Calculated properties

Compound & Symmetry & Functional & Unscreened plasma frequency [eV] & RMS Fermi velocity [×10⁵ m/s] & ρ$_{0}$ × λ [×10⁻¹⁶ Ω m²] & Minimum plasma energy ħω_p [eV] & Maximum Drude plasma frequency [eV] & ρλ product along the best axis [×10⁻¹⁶ Ω m²] \\
\hline
AgBi3O6 & Cmc21 & r²SCAN & 0.62 & 1.42 & 197 & 0.37 & 0.75 & 141 \\